Simulation summary

crystal  space group  theory  result  lab value
TaNbGe4  C2/m  r2SCAN meta-GGA  E_hull 81 meV atom⁻¹; cohesion energy 5.18 eV atom⁻¹; total DOS at the Fermi energy 0.27 per eV per atom; Sommerfeld parameter γ from the bare DOS at EF 3.90 mJ/(mol K²); crystallographic density Dx 9.66 g/cm^3; E_form (SOC) -0.195 eV atom⁻¹  -
Sc₃Mg₂Hf₂  Cmmm  r2SCAN meta-GGA  E_hull 68 meV atom⁻¹; cohesion energy 3.99 eV atom⁻¹; total DOS at the Fermi energy 0.64 per eV per atom; Sommerfeld parameter γ from the bare DOS at EF 10.50 mJ/(mol K²); crystallographic density Dx 5.46 g/cm^3; E_form (SOC) 0.043 eV atom⁻¹  -
NiSn  P6/mmm  r2SCAN meta-GGA  E_hull 38 meV atom⁻¹; cohesion energy 4.13 eV atom⁻¹; total DOS at the Fermi energy 0.61 per eV per atom; Sommerfeld parameter γ from the bare DOS at EF 2.90 mJ/(mol K²); crystallographic density Dx 8.64 g/cm^3; E_form (SOC) -0.170 eV atom⁻¹  NiSn (phase not stated): formation enthalpy = -62.7 kJ/mol (298 K)
Cu2Sb-type manganese aluminum germanide (MnAlGe)  -  r2SCAN meta-GGA  E_hull 20 meV atom⁻¹; cohesion energy 3.76 eV atom⁻¹; total DOS at the Fermi energy 0.31 per eV per atom; Sommerfeld parameter γ from the bare DOS at EF 2.16 mJ/(mol K²); crystallographic density Dx 5.76 g/cm^3  density = 5.65 g/cm³ (tetragonal)